Simulation summary

Ba₃MnRu₂O₉ in P3̄m1; r2SCAN+U; shortest Ru–O distance: 1.91 Å; shortest Mn–O distance: 2.13 Å; shortest Ba–O distance: 2.85 Å
Li₇Co₅O₁₂ in P1̄; r2SCAN+U; shortest Co–O distance: 1.83 Å; shortest Li–O distance: 1.99 Å
V₄Cr₂C₃As₃ in C2/c; r2SCAN meta-GGA; shortest V–C distance: 2.05 Å; shortest Cr–C distance: 2.07 Å; shortest Cr–As distance: 2.49 Å
RbAg₃Br₄ in I4̄2m; r2SCAN+rVV10; shortest Ag–Br distance: 2.68 Å; shortest Rb–Br distance: 3.35 Å
AgGaGe₂O₆ in C2/c; r2SCAN meta-GGA; shortest Ge–O distance: 1.72 Å; shortest Ga–O distance: 1.80 Å; shortest Ag–O distance: 2.29 Å
Rb₅KCl₆ in C2/m; r2SCAN+rVV10; shortest K–Cl distance: 3.17 Å; shortest Rb–Cl distance: 3.24 Å
Rb₂Fe₂Cl₇ in C2/m; r2SCAN+U+rVV10; shortest Fe–Cl distance: 2.22 Å; shortest Rb–Cl distance: 3.21 Å
Y₂Mo₂C₃ in C2/m; r2SCAN meta-GGA; shortest Mo–C distance: 2.06 Å; shortest Y–C distance: 2.45 Å
Ca₁₂PdZn₆ in Im3̄; r2SCAN meta-GGA; smallest zinc–zinc separation d_min: 2.51 Å; shortest Ca–Zn distance: 2.98 Å; shortest Ca–Pd distance: 3.56 Å
Cs₂Pa₃ReO₁₂ in R3̄m; r2SCAN meta-GGA; shortest Re–O distance: 1.87 Å; shortest Pa–O distance: 2.14 Å; shortest Cs–O distance: 3.37 Å
CaTaNb₂O₈ in Cmmm; r2SCAN meta-GGA; shortest Nb–O distance: 1.97 Å; shortest Ta–O distance: 1.97 Å; shortest Ca–O distance: 2.27 Å
indium(I) sulfide (In₂S) in R3̄m; r2SCAN+rVV10; shortest In–S distance: 2.74 Å
La₂Fe₅B₄ in C2/m; r2SCAN meta-GGA; smallest boron–boron separation d_min: 1.69 Å; shortest Fe–B distance: 2.10 Å; shortest La–B distance: 2.87 Å
Rb₂TlPuO₆ in I4/mmm; r2SCAN meta-GGA; shortest Pu–O distance: 1.90 Å; shortest Tl–O distance: 2.00 Å; shortest Rb–O distance: 3.07 Å
C6H11Cd2Cl5N2O3 in P-1; r2SCAN+rVV10; shortest H–O distance: 0.98 Å; shortest H–C distance: 1.08 Å; shortest C–O distance: 1.22 Å; shortest N–C distance: 1.33 Å; shortest H–Cl distance: 2.13 Å; shortest Cd–O distance: 2.35 Å
copper selenite (CuSeO₃) in P2₁/c; r2SCAN+U; shortest Se–O distance: 1.68 Å; shortest Cu–O distance: 1.94 Å